## ScBaHO2 (space group P3221)
r2SCAN results
⟨V_Bader⟩(Ba): 23.4 Å³
⟨V_Bader⟩(Sc): 8.9 Å³
⟨V_Bader⟩(O): 14.5 Å³
⟨V_Bader⟩(H): 10.6 Å³